Zn₃CoS₄ in #215 was studied in r2SCAN+rVV10, where its maximum on-site magnetic moment equals 2.35 μB, its saturation magnetic polarisation J_s equals 0.00 T and its ferromagnetic stabilization energy relative to the lowest competing magnetic order equals -22 meV per magnetic atom. Within r2SCAN meta-GGA, LaNiO₃ in #62 is found to have a maximum on-site magnetic moment of 0.98 μB, a saturation magnetic polarisation J_s of 0.21 T, a spin polarization ratio at the Fermi energy (absolute value) of 100 % and a ferromagnetic stabilization energy relative to the lowest competing magnetic order of 12 meV per magnetic atom. Within r2SCAN+U, NaMnCrO₄ in #74 is found to have a maximum on-site magnetic moment of 2.79 μB, a saturation magnetic polarisation J_s of 0.92 T and a ferromagnetic stabilization energy relative to the lowest competing magnetic order of 8 meV per magnetic atom. YNiSi in #129 was studied in r2SCAN meta-GGA (remark: the magnetic order is undecided), where its maximum on-site magnetic moment equals 0.04 μB, its saturation magnetic polarisation J_s equals 0.03 T, its spin polarization ratio at the Fermi energy (absolute value) equals 6 % and its ferromagnetic stabilization energy relative to the lowest competing magnetic order equals 0.0 meV per magnetic atom.